{"compound": "Ti₆PdAu", "space_group": "#200", "method": "DFT (LDA)", "unit cell volume [Å³]": 122.5, "number of atoms in the cell": 8}